AgBiP2S6 (space group P-31c) by r²SCAN+rVV10 -> volume of the unit cell 459.8 Å³, number of formula units Z 2
Sc2SiO5 (space group P-1, #2) by HSE -> unit-cell volume 371.2 Å³, number of atoms in the cell 32
Nb11V (space group Cmmm) by PET-OMat-S (machine-learned potential) -> unit cell volume (24 atoms) 430.6 Å³
SnNb2O6 (space group C2/c) by r²SCAN -> volume of the unit cell 469.1 Å³, number of formula units Z 4
Sn2GeSi5 (space group Cmm2) by GFN1-xTB (tight binding) -> unit cell volume 377.9 Å³, number of formula units Z 2
ordered In0.75Al0.25Sb (space group Pmm2, #25) by GGA-PBEsol -> conventional cell volume 262.6 Å³, number of atoms in the cell 8, volume per atom 32.83 Å³
PdSi (space group Pmmn, #59) by GGA-PBEsol -> unit cell volume 55.85 Å³, number of atoms in the cell 4
CsSrH2F (space group P4/mmm, #123) by r²SCAN+D3(BJ)-ATM -> conventional cell volume 110.4 Å³, number of formula units Z 1